At the DFT (PBEsol) level, Pd₄SrO₈ (space group R3̄m, No. 166) shows a conventional cell volume (hexagonal axes, 39 atoms) of 578.3 Å³.
According to r2SCAN meta-GGA, Ba2BiZnO6 (space group Fm-3m) has a unit-cell volume (Z = 4) of 572.8 Å³.
According to r2SCAN meta-GGA, Zn₃W₄ (space group C2/m, No. 12) has a volume of the conventional unit cell (154 atoms) of 2372 Å³ and a volume per atom of 15.40 Å³.
According to DFT (PBEsol), Ni₁₄CoMn (space group Amm2, No. 38) has a conventional cell volume of 335.8 Å³ and a number of atoms in the cell of 32.
At the r2SCAN meta-GGA level, LaMoN3 (space group R3c) shows a unit-cell volume (hexagonal axes) of 393.6 Å³, a number of formula units Z of 6 and a volume per atom of 13.12 Å³.
According to r2SCAN meta-GGA, Ag₈LuRbSb₄ (space group C2/m, No. 12) has a volume of the unit cell of 643.6 Å³ and a number of atoms in the cell of 28.
According to r²SCAN+rVV10, W2S (space group P4/nmm) has a cell volume of 97.82 Å³ and a number of formula units Z of 2.
According to r²SCAN+rVV10, BP (space group Fmm2, No. 42) has a unit cell volume (8 atoms) of 133.5 Å³.
According to DFT (PBEsol), InLu₂Sc₆S₃ (space group C2/m, No. 12) has a unit cell volume of 508.8 Å³ and a number of formula units Z of 2.
At the GFN1-xTB (tight binding) level, GeSi₃ (space group P4̄m2, No. 115) shows a cell volume of 90.22 Å³ and a number of atoms in the cell of 4.
According to r²SCAN+rVV10, InRuAs₂ (space group P3m1, No. 156) has a unit cell volume (4 atoms) of 77.72 Å³ and a volume per atom of 19.43 Å³.
According to MACE-MPA-0 (machine-learned potential), PdNiSi2 (space group Pmm2) has a volume of the unit cell (Z = 1) of 51.50 Å³.
According to SG4, In₆N₃PAs₂ (space group P31m, No. 157) has a unit-cell volume of 249.3 Å³ and a number of formula units Z of 1.
At the DFT-LDA level, Zn₈S₇Se (space group P3m1, No. 156) shows a cell volume of 302.5 Å³ and a number of atoms in the cell of 16.
According to DFT (PBEsol), HgCd₅S₆ (space group P3m1, No. 156) has a cell volume of 297.8 Å³ and a number of formula units Z of 1.
At the HSE06 hybrid DFT level, NbAcO₄ (space group Cmc2₁, No. 36) shows a conventional cell volume (24 atoms) of 339.1 Å³.